Cu2FeAlO4 (P-3m1)
functional: r²SCAN+U
total spin moment: 0.00 μB/formula unit

CaAg2Au4 (I4/mmm)
functional: r2SCAN meta-GGA
total spin moment: 0.00 μB/formula unit

tetragonal yttrium platinum hydride Y2PtH4 (I4/mmm, no. 139)
functional: r2SCAN meta-GGA
total spin moment per formula unit: 0.00 μB

rhombohedral zinc metaborate (ZnB2O4) (R-3, no. 148)
functional: HSE06 hybrid DFT
net magnetic moment per f.u.: 0.00 Bohr magnetons

orthorhombic LaTeBr (Pmmn, no. 59)
functional: r²SCAN+D4
total spin moment: 0.00 μB per formula unit

tetragonal manganese indium aluminum telluride MnInAlTe4 (I-4, no. 82)
functional: r²SCAN+rVV10
magnetic moment per formula unit: 0.00 μB

cubic lanthanum rhodium telluride La3RhTe3 (I4_132, no. 214)
functional: r²SCAN+rVV10
total magnetic moment per formula unit: 0.00 μB

orthorhombic MnFe2Pt4Ni5 intermetallic (Pmm2, no. 25)
functional: DFT (PBE)
remark: another spin order may be lower
net magnetic moment per f.u.: 14.00 Bohr magnetons

KCrO2 (R-3m)
functional: WC+U
remark: not the ground state
net magnetic moment: 3.0 μB per formula unit

tetragonal Pt4Co4Ga intermetallic (I4/mmm, no. 139)
functional: HSEsol
total spin moment per formula unit: 9.61 μB

tetragonal indium arsenide (InAs) (P4_2/mnm, no. 136)
functional: r²SCAN+rVV10
total spin moment per formula unit: 0.00 μB

SrCuSn2 (Cmcm)
functional: r2SCAN meta-GGA
total spin moment: 0.00 μB/formula unit

trigonal BaAlSiH (P3m1, no. 156)
functional: r2SCAN meta-GGA
net magnetic moment: 0.00 μB/formula unit

cubic Laves phase NpOs2
functional: r2SCAN meta-GGA
total spin moment: 3.1 μB per formula unit

monoclinic Ga2SiS5 (Pc, no. 7)
functional: r²SCAN+rVV10
total magnetic moment: 0.00 μB per formula unit

trigonal Fe2PdCo3Ni3 intermetallic (P31m, no. 157)
functional: optB88-vdW
remark: another spin order may be lower
net magnetic moment: 12.09 μB/formula unit

monoclinic Ba3Ag8 intermetallic (C2/m, no. 12)
functional: r2SCAN meta-GGA
total magnetization: 0.00 μB per formula unit

orthorhombic thorium digermanide (ThGe2) (Cmmm, no. 65)
functional: r2SCAN meta-GGA
total magnetization: 0.00 μB per formula unit

orthorhombic FeGeOSe (Pca2_1, no. 29)
functional: HSEsol
remark: not the ground state
magnetic moment: 4.0 μB per formula unit

MgIrGe (Pnma)
functional: r2SCAN meta-GGA
total magnetic moment per formula unit: 0.00 μB

orthorhombic CsIClF3 (Immm, no. 71)
functional: r²SCAN+rVV10
total spin moment per formula unit: 0.00 μB

Mg2Ti2NbN5 (I41/a)
functional: r2SCAN meta-GGA
net magnetic moment: 0.00 μB per formula unit

Bi2(SO4)3 (C2/c)
functional: r²SCAN+rVV10
total spin moment per formula unit: 0.00 μB

monoclinic titanium vanadium selenide Ti2VSe6 (C2/m, no. 12)
functional: HSE06+D3(BJ)
remark: other calculations of this phase find no net moment
magnetic moment: 1.60 μB/formula unit